Simulation summary

CaMo₂Ge₂C (P4/mmm) | DFT-r2SCAN | Mo 4d orbital occupancy per atom 5.3 | barycentre of the filled part of the Mo 4d band referenced to the Fermi energy -2.99 eV | Ge 4s orbital occupancy per atom 1.4 | barycentre of the filled part of the Ge 4s band referenced to the Fermi energy -9.39 eV | Ge 4p orbital occupancy per atom 3.0 | barycentre of the filled part of the Ge 4p band referenced to the Fermi energy -3.37 eV
NiRh₃ (P4/mmm) | DFT-r2SCAN | wavelength at the reflectance minimum 400 nm | reflectance at the dip 73 %
LiAgPb₂Br₆ (R3) | r2SCAN+rVV10 | VB1–VB2 splitting 0.00 eV
Zr₅GaSb₃ (P6₃/mcm) | DFT-r2SCAN | Zr 4d partial density of states at the Fermi level per eV per Zr atom 0.56 | Ga 4s partial density of states at the Fermi level per eV per Ga atom 0.013 | Ga 4p partial density of states at the Fermi level per eV per Ga atom 0.11 | Sb 5s partial density of states at the Fermi level per eV per Sb atom 0.010 | Sb 5p partial density of states at the Fermi level per eV per Sb atom 0.079
Cu2HgSiSe2S2 (Fmm2), N on Se's site, in the growth that favours it most | r2SCAN with HSE06 band edges (remark: further charges may be stable) | charge-state 0 formation energy (E_F at the VB maximum) 3.17 eV | charge-state -1 formation energy (E_F at the VB maximum) 3.62 eV
Cd₅OSe₄ (I4̄m2) | DFT-r2SCAN | lowest optical-branch frequency at the BZ center (negative for an imaginary mode) 30.53 1/cm | Tr(κ_L)/3 at room temperature 2.909 W/mK | κ_L (⊥ c, 300 K) 3.331 W/mK | average lattice thermal conductivity of the isotopically pure crystal at room temperature 2.943 W/mK
Pb₂HgO₂I₂ (C2/m) | rVV10 (remark: doubtful) | directionally averaged hole effective mass (harmonic mean) 0.833 m_e
holmium orthoferrite (Pnma), (100)-oriented surface | HSE06, as a correction to r2SCAN+rVV10 (remark: about 0.3 eV more on a face of like energy; 4f levels left out) | surface ionization energy (HSE06) 6.86 eV | surface electron affinity χ calculated with HSE06 3.22 eV